Al3AgBa2 in Cm / DFT-r2SCAN / real part of the dielectric function at 633 nm 2.6 / imaginary part of the dielectric constant at a wavelength of 633 nm 14
Bi4Au5 in I4/mmm / DFT-r2SCAN / real part of the dielectric function at 633 nm -11 / imaginary part of the dielectric constant at a wavelength of 633 nm 29
EuIr4B4 in P42/n / DFT-r2SCAN / real part of the dielectric function at 633 nm 9.6 / imaginary part of the dielectric constant at a wavelength of 633 nm 16
CaAg in Cmcm / DFT-r2SCAN / real part of the dielectric function at 633 nm -11 / imaginary part of the dielectric constant at a wavelength of 633 nm 9.5
IrTaTi2 in P42/mmc / DFT-r2SCAN / real part of the dielectric function at 633 nm -2.5 / imaginary part of the dielectric constant at a wavelength of 633 nm 36
AlAuSc2 in Amm2 / DFT-r2SCAN / real part of the dielectric function at 633 nm -2.6 / imaginary part of the dielectric constant at a wavelength of 633 nm 13
Zn2Pd2MgSr in P-3m1 / DFT-r2SCAN / real part of the dielectric function at 633 nm -8.3 / imaginary part of the dielectric constant at a wavelength of 633 nm 16
Ni2Ca3P3 in Cmcm / DFT-r2SCAN / real part of the dielectric function at 633 nm 7.2 / imaginary part of the dielectric constant at a wavelength of 633 nm 12
NiAs in P-6m2 / DFT-r2SCAN / real part of the dielectric function at 633 nm -8.5 / imaginary part of the dielectric constant at a wavelength of 633 nm 14
Sr2IrIn8 in P4/mmm / DFT-r2SCAN / real part of the dielectric function at 633 nm -19 / imaginary part of the dielectric constant at a wavelength of 633 nm 24
GaY2 in I4/mcm / DFT-r2SCAN / real part of the dielectric function at 633 nm -0.76 / imaginary part of the dielectric constant at a wavelength of 633 nm 9.7
Mg3TiPd12 in P4/mmm / DFT-r2SCAN / real part of the dielectric function at 633 nm -7.9 / imaginary part of the dielectric constant at a wavelength of 633 nm 25
InCuRh2 in Fm-3m / DFT-r2SCAN / real part of the dielectric function at 633 nm -2.1 / imaginary part of the dielectric constant at a wavelength of 633 nm 19
Ca3Au3Zn8 in Immm / DFT-r2SCAN / real part of the dielectric function at 633 nm -13 / imaginary part of the dielectric constant at a wavelength of 633 nm 16
CuSr2IO6 in I4/m / DFT-r2SCAN / real part of the dielectric function at 633 nm 2.1 / imaginary part of the dielectric constant at a wavelength of 633 nm 5.1
GaHf2N in P63/mmc / DFT-r2SCAN / real part of the dielectric function at 633 nm 4.5 / imaginary part of the dielectric constant at a wavelength of 633 nm 20